DFT results

At the r2SCAN+rVV10 level, Mg7Fe4O8(OH)10 in #156 (remark: the magnetic order is undecided) shows a magnetic moment of 5.00 μB per formula unit.
At the r2SCAN+U level, Cr3F7 in #13 shows a magnetic moment of 0.00 μB per formula unit.